Compound & Symmetry & System & Functional & Result \\
\hline
Co1 Te5 & P2/m, No. 10 & under 2 GPa pressure & hybrid DFT (HSE06) & softest optical mode frequency at q = 0 (negative if unstable) -44.65 cm-1 \\
Ta2PdS6 & C2/m & Cl on S's site, site 4i at 0.34 0 0.46 & r2SCAN+rVV10 with HSE06 band edges & E(0/+) - E$_{VBM}$ 0.29 eV; E$_{CBM}$ - E(0/+) 0.02 eV \\
Ni1 Ru1 Zn1 Zr1 & Pmmm, No. 47 & 99Ru Mössbauer spectrum & DFT (r2SCAN) & isomer shift at Ru nuclei with respect to a metallic Ru absorber -0.26 mm/s; signed quadrupole coupling constant (QCC) of Ru -0.75 mm/s; EFG V$_{zz}$ (Ru) -9.71 ×10²¹ V/m²; Ru quadrupolar asymmetry parameter η$_Q$ 0.38 \\
Al3 Ca3 Ga1 & C2/m, No. 12 & - & DFT (r2SCAN) & mean Ca Bader volume 16.0 Å3; mean Ga Bader volume 32.7 Å3; mean Al Bader volume 32.3 Å3 \\